{"compound": "LiAg₃Ru₂O₆", "space_group": "C2/m, no. 12", "system": "calculated at 300 K", "method": "r2SCAN", "median free path (heat carriers) [nm]": 40, "median speed (heat carriers) [km/s]": 2.8, "median lifetime (heat carriers) [ps]": 16}
{"compound": "CrPd", "space_group": "Cmcm", "method": "r2SCAN", "magnetic moment [μB per atom]": 0.00}
{"compound": "La₃MgGa₂", "space_group": "P3̄m1, no. 164", "method": "r2SCAN", "reflectance (450 nm) [%]": 61, "reflectance (550 nm) [%]": 62, "reflectance (633 nm) [%]": 60, "reflectance (650 nm) [%]": 60}
{"compound": "CaNi4Cu8", "space_group": "I4/mmm", "method": "r2SCAN", "unscreened plasma energy of free electrons [eV]": 4.31, "least unscreened plasma energy over polarisations [eV]": 4.20, "lowest plasmon [eV]": 8.12, "plasmonic quality −ε1/ε2 at 633 nm": 0.33, "sunlight absorbed by an opaque piece [%]": 35, "daylight through a 10 nm film [%]": 26}
{"compound": "Sm-type gadolinium metal", "method": "r2SCAN", "plasma frequency [eV]": 2.44, "rms Fermi velocity [×10⁵ m/s]": 3.22, "resistivity times mean free path [×10⁻¹⁶ Ω m²]": 28.0, "lowest plasma frequency [eV]": 1.47, "highest plasma frequency [eV]": 2.80, "resistivity times mean free path along best axis [×10⁻¹⁶ Ω m²]": 21.4}
{"compound": "CaMg₄S₅", "space_group": "C2/m, no. 12", "method": "r2SCAN", "distance to the next valence band [eV]": 0.00}
{"compound": "LiBeP", "space_group": "P4/nmm, no. 129", "system": "Li self-interstitial, under the most favorable growth conditions for the defect", "method": "r2SCAN with HSE06 band edges", "formation energy with Fermi level in mid gap [eV]": 1.13}
{"compound": "HfSn₂SiO₈", "space_group": "Pmmm, no. 47", "method": "SevenNet-0 (machine-learned potential)", "remark": "doubtful: a label or description may not fit the structure that was computed", "energy relative to the Immm order [meV/atom]": 67.15}
{"compound": "C6H6S6", "space_group": "P21/c", "method": "r2SCAN+rVV10", "energy above hull [meV/atom]": 220, "cohesive energy [eV/atom]": 4.26, "density [g/cm³]": 1.89}
{"compound": "LiIrCl₆", "space_group": "C2, no. 5", "method": "r2SCAN+rVV10", "formation energy [eV per atom]": -0.96}
{"compound": "BeAs₂O₆", "space_group": "C2, no. 5", "system": "(201̄) slab", "method": "r2SCAN", "surface energy [J/m²]": 0.64}
{"compound": "In₃AlPAs₃", "space_group": "R3m, no. 160", "system": "under uniaxial strain of -3% in the [11̄00] direction", "method": "HSE06", "calculated smallest direct gap [eV]": 0.944, "energy relative to the unstrained cell [meV/atom]": 6.854, "uniaxial stress, positive in tension [GPa]": -2.733}
{"compound": "KHf2N3", "space_group": "Cmcm", "method": "r2SCAN+SOC", "r2SCAN gap with the coupling [eV]": 1.14}
{"compound": "Zr₂Cu₂In", "space_group": "Cmmm, no. 65", "method": "r2SCAN", "remark": "metallic, and in good metals electrons carry most of the heat", "bulk over shear modulus": 2.18, "longitudinal sound speed [km/s]": 4.83, "transverse sound speed [km/s]": 2.58, "mean sound speed [km/s]": 2.88, "Debye temperature [K]": 326, "minimum lattice thermal conductivity [W/(m K)]": 0.81}
{"compound": "NbCoRu2", "space_group": "P4/mmm", "method": "r2SCAN", "magnetic moment [μB per atom]": 0.00}
{"compound": "Ba₅Sr₅In₂", "space_group": "C2/m, no. 12", "method": "r2SCAN", "magnetisation [T]": 0.011, "spin polarisation at Fermi level [%]": 20}
{"compound": "Mg₂Au₃Zn", "space_group": "P4/mmm, no. 123", "method": "r2SCAN", "colour CIELAB (L*)": 94, "colour CIELAB (a*)": -1, "colour CIELAB (b*)": 0.00, "colour CIELAB (C*)": 1}
{"compound": "ZnIn₂Ga₃", "space_group": "Cm, no. 8", "method": "r2SCAN", "colour CIELAB (L*)": 94, "colour CIELAB (a*)": 0.00, "colour CIELAB (b*)": 0.00, "colour CIELAB (C*)": 0.00}
{"compound": "PdTa₂S₄Se₂", "space_group": "C2/m, no. 12", "method": "LDA", "density of states within about 0.2 eV of the Fermi level [states/eV per atom]": 0.160}
{"compound": "FrLiSO₃·2H₂O", "space_group": "Cm, no. 8", "method": "r2SCAN+SOC", "valence spin splitting [meV]": 6, "conduction spin splitting [meV]": 1, "conduction spin splitting coefficient α [eV Å]": 0.05}
{"compound": "pseudobrookite magnesium dititanate", "system": "Mg antisite on the Ti site, under the most favorable growth conditions for the defect", "method": "r2SCAN with HSE06 band edges", "formation energy with Fermi level at valence band top (charge +1) [eV]": 1.91, "formation energy with Fermi level at valence band top (charge -1) [eV]": 4.88, "formation energy with Fermi level at valence band top (charge -2) [eV]": 6.20}
{"compound": "brown phase BaNd₂CuO₅", "system": "calculated at 300 K", "method": "r2SCAN", "lattice thermal conductivity within one 100 nm grain (a) [W/(m K)]": 2.9, "lattice thermal conductivity within one 100 nm grain (b) [W/(m K)]": 2.9, "lattice thermal conductivity within one 100 nm grain (c) [W/(m K)]": 3.0}
{"compound": "SnP₄O₁₂", "space_group": "C2/c, no. 15", "method": "r2SCAN", "energy above hull [meV/atom]": 20, "cohesive energy [eV/atom]": 5.16, "density [g/cm³]": 3.27, "formation energy with spin-orbit coupling [eV/atom]": -2.167}
{"compound": "Mn₃Sn₂Ge", "space_group": "P6/mmm, no. 191", "system": "C interstitial", "method": "r2SCAN", "binding energy of one added C atom [eV]": -2.65, "volume that one added C atom takes up [Å³]": 12.0, "change of the cell's net moment with one C atom added [μB]": -0.12}
{"compound": "tetragonal RbAgO(101)/tetragonal SnO₂(101) interface, coincidence cell 2", "method": "r2SCAN+rVV10 with HSE06 band edges", "valence offset (film less substrate) [eV]": 2.14, "conduction offset (film less substrate) [eV]": 2.17}
{"compound": "K2NaBiO4", "space_group": "I-4", "method": "r2SCAN", "hole mass (in the ab plane) [m_e]": 9.0, "hole mass (along c) [m_e]": 6.0}
{"compound": "SrCdSi", "space_group": "P6₃/mmc, no. 194", "method": "optB86b-vdW", "volume [Å³ per atom]": 26.0}
{"compound": "BaCuAlSi2", "space_group": "I-4m2", "system": "(100) surface, 8.7 Å film", "method": "LDA", "work function [eV]": 3.59}
{"compound": "Na₂LaScTe₄", "space_group": "P2/m, no. 10", "method": "r2SCAN+rVV10", "remark": "doubtful: it includes the strain energy of another functional's geometry", "formation energy [eV per atom]": -1.51}
{"compound": "fayalite (ferrous orthosilicate)", "method": "r2SCAN+U", "magnetisation [T]": 0.00, "lead of parallel spins over the best other order [meV per magnetic atom]": -15}
{"compound": "MnCo₅Ga₄", "space_group": "R3̄m, no. 166", "method": "r2SCAN", "formation energy [eV per atom]": -0.21}
{"compound": "KScH₂As₂O₈", "space_group": "C2/c, no. 15", "method": "r2SCAN", "isochoric specific heat at 298 K [J/(g K)]": 0.638}